DFT results

With r²SCAN, we obtain for BaPdO2 (#123) a distance to the convex hull of 66 meV/atom, a cohesive energy Ec of 4.71 eV/atom, an electronic density of states at the Fermi level N(EF) of 0.38 per eV per atom, a γ_band of 3.60 mJ/(mol K²) and a density ρ of 7.20 g/cm^3.
Calculations on CaNi3ZnC (#191) with r²SCAN yield a distance to the convex hull of 0.0 meV/atom, a cohesive energy Ec of 4.45 eV/atom, an electronic density of states at the Fermi level N(EF) of 0.27 per eV per atom, a γ_band of 3.84 mJ/(mol K²) and a density ρ of 6.46 g/cm^3.
With r²SCAN, we obtain for SrRuRhP2 (I-4m2) a distance to the convex hull of 0.0 meV/atom, a cohesive energy Ec of 5.15 eV/atom, an electronic density of states at the Fermi level N(EF) of 0.30 per eV per atom, a γ_band of 3.60 mJ/(mol K²) and a density ρ of 6.33 g/cm^3.
With r²SCAN, we obtain for Pd12In3Sn (#123) a distance to the convex hull of 24 meV/atom, a cohesive energy Ec of 4.21 eV/atom, an electronic density of states at the Fermi level N(EF) of 0.68 per eV per atom, a γ_band of 25.8 mJ/(mol K²), a density ρ of 11.29 g/cm^3 and a formation energy E_f calculated with spin–orbit coupling (SOC) of -0.475 eV/atom.
Calculations on LaRhAg (Pmma) with r²SCAN yield a distance to the convex hull of 93 meV/atom, a cohesive energy Ec of 4.54 eV/atom, an electronic density of states at the Fermi level N(EF) of 0.56 per eV per atom, a γ_band of 3.93 mJ/(mol K²) and a density ρ of 8.21 g/cm^3.
Calculations on SrCuMnTe3 (Cmcm) with r2SCAN+rVV10 yield a distance to the convex hull of 73 meV/atom, a cohesive energy Ec of 3.67 eV/atom, an electronic density of states at the Fermi level N(EF) of 0.43 per eV per atom, a γ_band of 6.12 mJ/(mol K²), a density ρ of 6.22 g/cm^3 and a formation energy E_f calculated with spin–orbit coupling (SOC) of -0.825 eV/atom.
With r²SCAN, we obtain for Fe5Ge2 (#185) a distance to the convex hull of 76 meV/atom, a cohesive energy Ec of 4.44 eV/atom, an electronic density of states at the Fermi level N(EF) of 0.51 per eV per atom, a γ_band of 8.47 mJ/(mol K²) and a density ρ of 7.94 g/cm^3.
Calculations on HfFe4Ni15 (#123) with r²SCAN yield a distance to the convex hull of 25 meV/atom, a cohesive energy Ec of 4.92 eV/atom, an electronic density of states at the Fermi level N(EF) of 0.57 per eV per atom, a γ_band of 26.6 mJ/(mol K²), a density ρ of 9.49 g/cm^3 and a formation energy E_f calculated with spin–orbit coupling (SOC) of -0.179 eV/atom.
Calculations on La2MnZn3Ge4 (#115) with r²SCAN yield a distance to the convex hull of 38 meV/atom, a cohesive energy Ec of 3.63 eV/atom, an electronic density of states at the Fermi level N(EF) of 0.38 per eV per atom, a γ_band of 9.0 mJ/(mol K²) and a density ρ of 6.85 g/cm^3.
Calculations on Y2In3 (#43) with r²SCAN yield a distance to the convex hull of 19 meV/atom, a cohesive energy Ec of 3.69 eV/atom, an electronic density of states at the Fermi level N(EF) of 0.67 per eV per atom, a γ_band of 7.90 mJ/(mol K²) and a density ρ of 6.63 g/cm^3.
With r2SCAN+rVV10, we obtain for Cs3Ag2MgBr9 (P-3m1) a distance to the convex hull of 39 meV/atom, a cohesive energy Ec of 2.92 eV/atom, an electronic density of states at the Fermi level N(EF) of 0.21 per eV per atom, a γ_band of 7.5 mJ/(mol K²) and a density ρ of 4.85 g/cm^3.
With r²SCAN, we obtain for Fe3Sn2S2 (#166) a distance to the convex hull of 111 meV/atom, a cohesive energy Ec of 3.98 eV/atom, an electronic density of states at the Fermi level N(EF) of 0.45 per eV per atom, a γ_band of 7.42 mJ/(mol K²), a density ρ of 6.54 g/cm^3 and a formation energy E_f calculated with spin–orbit coupling (SOC) of -0.201 eV/atom.
With r²SCAN, we obtain for Mn2NbAl (#225) a distance to the convex hull of 0.0 meV/atom, a cohesive energy Ec of 4.35 eV/atom, an electronic density of states at the Fermi level N(EF) of 0.73 per eV per atom, a γ_band of 6.88 mJ/(mol K²) and a density ρ of 6.34 g/cm^3.
Calculations on Cr3FeB2 (Fmm2) with r²SCAN yield a distance to the convex hull of 98 meV/atom, a cohesive energy Ec of 4.77 eV/atom, an electronic density of states at the Fermi level N(EF) of 0.59 per eV per atom, a γ_band of 8.40 mJ/(mol K²) and a density ρ of 7.04 g/cm^3.
Calculations on Ba5In5Si (#187) with r²SCAN yield a distance to the convex hull of 86 meV/atom, a cohesive energy Ec of 2.95 eV/atom, an electronic density of states at the Fermi level N(EF) of 0.38 per eV per atom, a γ_band of 9.9 mJ/(mol K²) and a density ρ of 5.50 g/cm^3.
Calculations on Fr3Ag2F6 (#139) with r²SCAN yield a distance to the convex hull of 23 meV/atom, an electronic density of states at the Fermi level N(EF) of 0.12 per eV per atom, a γ_band of 3.1 mJ/(mol K²), a density ρ of 6.85 g/cm^3 and a formation energy E_f calculated with spin–orbit coupling (SOC) of -2.153 eV/atom.